With PET-MAD-S 1.6 (machine-learned potential), we obtain for Cu6CSe [P-6m2, no. 187] a unit-cell volume (Z = 1) of 102.7 Å³ and a volume per atom of 12.84 Å³.
With r2SCANh, we obtain for TcMnO3 [R-3, no. 148] a unit cell volume (hexagonal axes) of 335.7 Å³ and a number of atoms in the cell of 30.
Calculations on niobium iron antimonide half-Heusler with PET-OMAD-S (machine-learned potential) yield a unit cell volume of 204.6 Å³ and a number of formula units Z of 4.
With PBE, we obtain for palladium a cell volume (4 atoms) of 61.48 Å³ and a volume per atom of 15.37 Å³.
With r2SCAN+rVV10, we obtain for Mg3TeS2 [Imm2, no. 44] a unit cell volume of 307.0 Å³ and a number of formula units Z of 2.
Calculations on Co7Hf [P4/mmm, no. 123] with r2SCAN yield a unit cell volume (8 atoms) of 94.56 Å³.
Calculations on Hg3BeMg2Te6 [P3m1, no. 156] with r2SCAN+SOC yield a cell volume of 392.0 Å³, a number of atoms in the cell of 12 and a volume per atom of 32.67 Å³.
Calculations on titanium monotelluride [P-6m2, no. 187] with PBEsol yield a volume of the conventional unit cell (Z = 1) of 40.82 Å³.